Ta₃S₂ (I4/mmm) by vdW-DF2 → average DOS within approximately ±0.4 eV of the Fermi level 0.573 states/eV per atom
Lu₂Ba₃O₇ (I4/mmm) by rev-vdW-DF2 → average DOS within approximately ±0.4 eV of the Fermi level 0.939 states/eV per atom
Cu₈PtCo₂ (C2/m) by r2SCAN meta-GGA → average DOS within approximately ±0.4 eV of the Fermi level 0.473 states/eV per atom, spin polarization P close to the Fermi level -37.22 %, highest spin moment of any atom 1.936 Bohr magnetons
Ba3Fe2S6 (I4/mmm) by optB88-vdW (remark: not the ground state) → average DOS within approximately ±0.4 eV of the Fermi level 0.719 states/eV per atom, spin polarization P close to the Fermi level -59.35 %, highest spin moment of any atom 3.293 Bohr magnetons
Sr3Pt7Au2 (C2/m) by HISS → average DOS within approximately ±0.4 eV of the Fermi level 0.388 states/eV per atom
In6N3S2O (C2/m) by r2SCAN meta-GGA → average DOS within approximately ±0.4 eV of the Fermi level 0.241 states/eV per atom
CdMg₃Au₂Pd₆ (I4mm), keeping the Pd₆Au₂Zn₃Cd lattice by HSE06 hybrid DFT → average DOS within approximately ±0.4 eV of the Fermi level 0.189 states/eV per atom
Sc₂La₃Ge₃ (P6₃/mcm) by MS-B86bl → average DOS within approximately ±0.4 eV of the Fermi level 0.993 states/eV per atom